At the PBEsol with spin–orbit coupling level, SrPtSi3 in I4mm shows a plasma energy ħω_p of 4.5 eV, a Fermi-surface rms of the electron group velocity of 0.68 ×10⁶ m/s, a D(EF) including both spins of 0.30 per eV per atom, an electron-phonon coupling strength of 0.42, an electron–phonon transport coupling constant λtr of 0.41 and a phonon energy at which the cumulative transport electron-phonon coupling reaches half its total of 24 meV.
According to PBEsol with spin–orbit coupling, C15 YIr2 in No. 227 has a plasma energy ħω_p of 2.0 eV, a Fermi-surface rms of the electron group velocity of 0.16 ×10⁶ m/s, a D(EF) including both spins of 1.05 per eV per atom, an electron-phonon coupling strength of 0.70, an electron–phonon transport coupling constant λtr of 0.82 and a phonon energy at which the cumulative transport electron-phonon coupling reaches half its total of 12 meV.
According to r²SCAN, LaNi2Si in No. 166 has an ωp (E ∥ a) of 5.7 eV and a c-axis plasma frequency of 3.2 eV.
At the r²SCAN level, RuO3 in No. 182 shows a plasma energy ħω_p of 2.4 eV, a Fermi-surface rms of the electron group velocity of 0.27 ×10⁶ m/s, an Allen–Dynes logarithmically averaged phonon energy of 44 meV, a root-mean-square phonon energy ħω_2 weighted by electron–phonon coupling of 53 meV, an EPC constant λ × second moment of the phonon energy ⟨ω²⟩ of 720 meV² and a phonon energy at which the cumulative electron-phonon coupling λ(ω) reaches half its total of 49 meV.
At the r²SCAN level, Ti2Ir3In2 in No. 166 shows a plasma energy ħω_p of 3.7 eV, a Fermi-surface rms of the electron group velocity of 0.48 ×10⁶ m/s, a D(EF) including both spins of 0.38 per eV per atom, an electron-phonon coupling strength of 0.25, an electron–phonon transport coupling constant λtr of 0.24 and a phonon energy at which the cumulative transport electron-phonon coupling reaches half its total of 14 meV.
According to r²SCAN, ZrTaC2 in R-3m has a plasma energy ħω_p of 6.2 eV, a Fermi-surface rms of the electron group velocity of 0.81 ×10⁶ m/s, a D(EF) including both spins of 0.27 per eV per atom, an electron-phonon coupling strength of 0.58, an electron–phonon transport coupling constant λtr of 0.71 and a phonon energy at which the cumulative transport electron-phonon coupling reaches half its total of 25 meV.
At the r²SCAN level, MgNi3Si6 in R-3m shows an ωp (E ∥ a) of 5.6 eV and a c-axis plasma frequency of 4.6 eV.
At the PBEsol with spin–orbit coupling level, TaNb2Sn in No. 131 shows a plasma energy ħω_p of 3.2 eV, a Fermi-surface rms of the electron group velocity of 0.24 ×10⁶ m/s, an Allen–Dynes logarithmically averaged phonon energy of 12 meV, a root-mean-square phonon energy ħω_2 weighted by electron–phonon coupling of 16 meV, an EPC constant λ × second moment of the phonon energy ⟨ω²⟩ of 330 meV² and a phonon energy at which the cumulative electron-phonon coupling λ(ω) reaches half its total of 13 meV.